LaNaO₈SSe in P3m1
functional: r2SCAN
remark: doubtful
unit-cell edge length c: 7.346 angstrom
mean distance between the sodium site and the 6 closest atoms: 2.345 angstrom

double perovskite Ba₂CaO₆Te, Ca on the Te site (CaTe), under the most favorable growth conditions for the defect
functional: r2SCAN with HSE06 band edges
formation energy with the Fermi level at midgap: 3.79 eV

Sr3In4 in Immm
functional: WC
remark: doubtful: it relaxed to a cell whose proportions differ from the given one's by over 8%
wavenumber of the lowest-lying optical phonon at the Brillouin zone centre (negative if imaginary): 37.78 cm⁻¹

Al₃Ba₂Pd in P6₃/mmc
functional: r2SCAN
C_abs/V of a small sphere in water (400–700 nm): 16 μm²/μm³
C_abs/V of a small sphere in water (700–1350 nm): 7.6 μm²/μm³

KInTe2 in I4/mcm
functional: HSE06
calculated direct band gap: 1.99 eV
calculated band gap with SOC: 1.57 eV
calculated lowest direct energy gap with spin–orbit effects: 1.97 eV

Ce2N2Te in I4/mmm
functional: r2SCAN shifted to the HSE06 gap
index of refraction at 589 nm for light polarized perpendicular to the c-axis: 3.96
n_c(589 nm): 4.11

RuNi2Si4 in R-3m
functional: LDA
density of electronic states g(E) within roughly 0.2 eV on either side of the Fermi level: 0.454 states/eV per atom

Ta4Nb5 in P-3m1, Pb substituting for Ta (next to 8 Nb), 1 in 16
functional: r2SCAN
density of electronic states g(E) within roughly 0.4 eV on either side of the Fermi level: 1.204 states/eV per atom